Simulation summary

When Na5VO5 (space group Pbcm) is calculated with DFT-r2SCAN, the conduction-band density-of-states effective mass is 16 m0, the effective density of states at the conduction band edge at 300 K is 1.5e+21 cm⁻³, the ΔE to next CB is 0.00 eV, the effective mass of a hole (m*h) is 43 m0, the hole DOS mass mdh is 22 m0 and the valence band effective density of states Nv at 300 K is 2.5e+21 cm⁻³.
When Li₃CeSe₃ (space group R3̄) is calculated with DFT-r2SCAN, the conduction-band density-of-states effective mass is 31 m0, the effective density of states at the conduction band edge at 300 K is 4.3e+21 cm⁻³, the energy distance to the next-lowest conduction band with the same spin orientation is 0.00 eV, the hole DOS mass mdh is 37 m0, the valence band effective density of states Nv at 300 K is 5.6e+21 cm⁻³ and the spacing between the uppermost valence band and the next one of like spin is 1.50 eV.
When C₉H₁₉O₅P (space group P1̄) is calculated with r2SCAN+rVV10, the conduction-band density-of-states effective mass is 1.1 m0, the effective density of states at the conduction band edge at 300 K is 2.7e+19 cm⁻³, the ΔE to next CB is 0.56 eV, the effective mass of a hole (m*h) is 3.4 m0, the hole DOS mass mdh is 4.8 m0 and the valence band effective density of states Nv at 300 K is 2.7e+20 cm⁻³.
When KNa₂NpO₅ (space group Immm) is calculated with DFT-r2SCAN, the conduction-band density-of-states effective mass is 37 m0, the effective density of states at the conduction band edge at 300 K is 5.7e+21 cm⁻³, the ΔE to next CB is 0.67 eV, the effective mass of a hole (m*h) is 3.9 m0, the hole DOS mass mdh is 8.5 m0 and the valence band effective density of states Nv at 300 K is 6.2e+20 cm⁻³.
When FrLaS2 (space group R-3m) is calculated with r2SCAN+rVV10, the conduction-band density-of-states effective mass is 1.3 m0, the effective density of states at the conduction band edge at 300 K is 3.8e+19 cm⁻³, the ΔE to next CB is 1.36 eV, the effective mass of a hole (m*h) is 1.4 m0, the hole DOS mass mdh is 4.8 m0 and the valence band effective density of states Nv at 300 K is 2.7e+20 cm⁻³.
When K₂CaI₂Cl₂ (space group I4/mmm) is calculated with r2SCAN+rVV10, the conduction-band density-of-states effective mass is 0.37 m0, the effective density of states at the conduction band edge at 300 K is 5.6e+18 cm⁻³, the ΔE to next CB is 0.11 eV, the effective mass of a hole (m*h) is 2.8 m0, the hole DOS mass mdh is 3.8 m0 and the valence band effective density of states Nv at 300 K is 1.9e+20 cm⁻³.
We ran DFT-r2SCAN on Sr₂AlUS₆ (space group P2₁/c) and found that its conduction-band density-of-states effective mass is 3.0 m0, its effective density of states at the conduction band edge at 300 K is 1.3e+20 cm⁻³, its energy distance to the next-lowest conduction band with the same spin orientation is 0.08 eV, its hole DOS mass mdh is 23 m0, its valence band effective density of states Nv at 300 K is 2.8e+21 cm⁻³ and its spacing between the uppermost valence band and the next one of like spin is 0.34 eV.
We ran DFT-r2SCAN on BiZrO4 (space group P-1) and found that its conduction-band density-of-states effective mass is 1.2 m0, its effective density of states at the conduction band edge at 300 K is 3.2e+19 cm⁻³, its ΔE to next CB is 0.41 eV, its effective mass of a hole (m*h) is 4.5 m0, its hole DOS mass mdh is 4.5 m0 and its valence band effective density of states Nv at 300 K is 2.4e+20 cm⁻³.
When C₁₂H₁₄N₄O₆Zn (space group P1̄) is calculated with r2SCAN+rVV10, the conduction-band density-of-states effective mass is 2.2 m0, the effective density of states at the conduction band edge at 300 K is 8e+19 cm⁻³, the ΔE to next CB is 0.06 eV, the effective mass of a hole (m*h) is 4.7 m0, the hole DOS mass mdh is 8.9 m0 and the valence band effective density of states Nv at 300 K is 6.6e+20 cm⁻³.
We ran DFT-r2SCAN on Pb₃O(OH)₂I₂ (space group C2/m) and found that its conduction-band density-of-states effective mass is 0.49 m0, its effective density of states at the conduction band edge at 300 K is 8.7e+18 cm⁻³, its ΔE to next CB is 0.49 eV, its effective mass of a hole (m*h) is 1.9 m0, its hole DOS mass mdh is 4.8 m0 and its valence band effective density of states Nv at 300 K is 2.6e+20 cm⁻³.
We ran DFT-r2SCAN on KCuTiS₃ (space group P2₁/m) and found that its conduction-band density-of-states effective mass is 2.0 m0, its effective density of states at the conduction band edge at 300 K is 7.1e+19 cm⁻³, its ΔE to next CB is 0.06 eV, its effective mass of a hole (m*h) is 1.0 m0, its hole DOS mass mdh is 2.2 m0 and its valence band effective density of states Nv at 300 K is 8.4e+19 cm⁻³.
We ran r2SCAN+rVV10 on YIn3Se6 (space group P21/m) and found that its conduction-band density-of-states effective mass is 0.12 m0, its effective density of states at the conduction band edge at 300 K is 1.1e+18 cm⁻³, its ΔE to next CB is 0.64 eV, its effective mass of a hole (m*h) is 1.1 m0, its hole DOS mass mdh is 2.1 m0 and its valence band effective density of states Nv at 300 K is 7.6e+19 cm⁻³.
We ran DFT-r2SCAN on NaLi2InCl6 (space group R3) and found that its conduction-band density-of-states effective mass is 0.90 m0, its effective density of states at the conduction band edge at 300 K is 2.1e+19 cm⁻³, its ΔE to next CB is 3.15 eV, its effective mass of a hole (m*h) is 7.3 m0, its hole DOS mass mdh is 15 m0 and its valence band effective density of states Nv at 300 K is 1.5e+21 cm⁻³.
When CsPO2F2 (space group Pnma) is calculated with DFT-r2SCAN, the conduction-band density-of-states effective mass is 0.52 m0, the effective density of states at the conduction band edge at 300 K is 9.5e+18 cm⁻³, the ΔE to next CB is 1.33 eV, the effective mass of a hole (m*h) is 29 m0, the hole DOS mass mdh is 21 m0 and the valence band effective density of states Nv at 300 K is 2.5e+21 cm⁻³.
We ran DFT-r2SCAN on Li₂PbNpSe₄ (space group P2/m) and found that its conduction-band density-of-states effective mass is 16 m0, its effective density of states at the conduction band edge at 300 K is 1.6e+21 cm⁻³, its energy distance to the next-lowest conduction band with the same spin orientation is 0.00 eV, its effective mass of a hole (m*h) is 0.77 m0, its hole DOS mass mdh is 1.7 m0 and its valence band effective density of states Nv at 300 K is 5.8e+19 cm⁻³.
When C₁₂H₉Cl₅FeN₃P₃ (space group P2₁/m) is calculated with r2SCAN+rVV10, the conduction-band density-of-states effective mass is 4.6 m0, the effective density of states at the conduction band edge at 300 K is 2.5e+20 cm⁻³, the ΔE to next CB is 0.00 eV, the hole DOS mass mdh is 22 m0, the valence band effective density of states Nv at 300 K is 2.6e+21 cm⁻³ and the energy offset between the first and second valence bands is 0.00 eV.